DFT results

Task: estimate the DFT (r2SCAN) result for LaZrZn17 (space group R3m).
Answer: V/N 15.5 Å³ per atom